[r2SCAN] Pd2CaBa2 (space group P4/mbm, tetragonal): cell volume = 315.6 Å³, number of formula units Z = 2
[rev-vdW-DF2] hexagonal GeSb4Te7 (space group P-3m1, trigonal): cell volume (12 atoms) = 379.8 Å³